LiGeCl3 [P63]; rev-vdW-DF2; magnetic moment per atom: 0.00 μ_B/atom
InCu₄Mg [F4̄3m, No. 216]; r2SCAN; magnetic moment per atom: 0.00 μ_B/atom
Ni₈Y [I4/mmm, No. 139]; PBE; magnetic moment per atom: 0.35 μ_B/atom
Pt₃Mg₂O₈ [R3̄m, No. 166]; r2SCAN; magnetic moment per atom: 0.00 μ_B/atom